DFT results

KGdP4O12 (P21/c) by r²SCAN → magnetic moment 7.00 μB per formula unit
Zr3Re5Os (R-3) by r²SCAN → magnetic moment 0.00 μB/formula unit
NbO2Br (Cm) by r²SCAN+rVV10 → net moment per formula unit 0.00 μB
Ba2Au3Zn (Pmm2) by r²SCAN → magnetic moment per formula unit 0.00 μB
Co2Ni5Al (P4/mmm) by r²SCAN → total spin moment 6.36 μB/formula unit
Y2AuSi3 (Fmmm) by r²SCAN → net moment per formula unit 0.00 μB
CoIrPt4 (C2/m) by SOGGA11 (remark: another spin order may be lower) → total magnetic moment 3.05 μB/formula unit
Li3Cr2(AsO4)3 (Ia-3d) by r²SCAN+U → net magnetic moment per formula unit 0.00 μB
K2Ag2GeS4 (Fddd) by GGA-PBE → magnetic moment per formula unit 0.00 μB
CsBePO3F2 (P213) by r²SCAN → total spin moment per formula unit 0.00 μB
Fe5Sn (C2/m) by r²SCAN → net magnetic moment per formula unit 12.99 μB
Rb24La7BiSb16O48 (P-3m1) by r²SCAN → total magnetic moment per formula unit 0.00 μB
Ba2HfReO6 (Pmma) by r²SCAN → magnetic moment 0.00 μB/formula unit
BiMn2ScO6 (R3) by GGA-PBE → magnetic moment 8.0 μB/formula unit
Co2NCl (P3m1) by GGA-PBE (remark: doubtful; another spin order may be lower) → net moment 1.13 μB per formula unit
VTi3 (Fm-3m) by vdW-DF2 (remark: doubtful) → net moment 0.11 μB per formula unit
Li2Te (P4/nmm) by GGA-PBE → total magnetic moment 0.00 μB per formula unit
KPbIO6 (P312) by r²SCAN+rVV10 → total magnetic moment 0.00 μB per formula unit
ZnBeS2 (I-42d) by r²SCAN → net magnetic moment 0.00 μB/formula unit
ZrNb2Ge2 (P4/mbm) by r²SCAN → magnetic moment 0.00 μB/formula unit
RaIrPtO6 (P312) by r²SCAN (remark: another spin order may be lower) → magnetic moment per formula unit 2.98 μB
Sc3Hf2TiC4 (P3m1) by r²SCAN → magnetic moment 0.00 μB per formula unit
GdPd3 (Pm-3m) by r²SCAN (remark: other calculations of this phase find no net moment) → net magnetic moment 7.23 μB per formula unit
K2V4O9 (I-4) by r²SCAN+U (remark: the magnetic order is undecided) → net moment 4.00 μB/formula unit
Mg3Sb2As4 (C2/c) by r²SCAN+rVV10 → net moment 0.00 μB/formula unit
PVSe4 (P-6m2) by optB88-vdW (remark: another spin order may be lower) → total magnetic moment per formula unit 0.94 μB
EuCaMgPAs (Cmc21) by HSE (remark: another spin order may be lower) → net moment 7.0 μB per formula unit
YPt2Sn (P63/mmc) by r²SCAN+rVV10 → net moment 0.00 μB per formula unit
C5H10PN (P1) by r²SCAN+D4 → magnetic moment 0.00 μB/formula unit
CdI2-type TiTe2 by optB86b-vdW → magnetic moment 0.00 μB/formula unit
RhPdPt (P3m1) by r²SCAN → total magnetic moment per formula unit 1.54 μB
BaYCuS3 (Cmcm) by HSE → total spin moment per formula unit 0.00 μB